Zn7Ga2 (space group P-31m) / r2SCAN / g(EF): 0.26 per eV per atom
orthorhombic Yb5Si4 (space group Pnma) / r2SCAN / g(EF): 2.20 per eV per atom
Sr3AgN (space group Pm-3m) / r²SCAN+rVV10 / g(EF): 0.53 per eV per atom
rhombohedral Ru3La2Si (space group R-3m) / r2SCAN / g(EF): 0.67 per eV per atom
tetragonal Ni2MgLa2 (space group P4/mbm) / r2SCAN / g(EF): 0.71 per eV per atom
monoclinic NiSiSb (space group P2_1/c) / r2SCAN / g(EF): 0.11 per eV per atom
SrAgPb2Cl8 (space group P2/m) / r²SCAN+rVV10 / g(EF): 0.24 per eV per atom
tetragonal Zn2CuNi (space group P4/mmm) / r2SCAN / g(EF): 0.40 per eV per atom
tetragonal Zn4NbZr5 (space group P4/mmm) / r2SCAN / g(EF): 0.67 per eV per atom
orthorhombic ZrY3P4 (space group Cmmm) / r2SCAN / g(EF): 0.21 per eV per atom
rhombohedral Ga4Rh2CoLa (space group R-3m) / r2SCAN / g(EF): 0.43 per eV per atom
rhombohedral Ni9ScY2 (space group R-3m) / r2SCAN / g(EF): 0.71 per eV per atom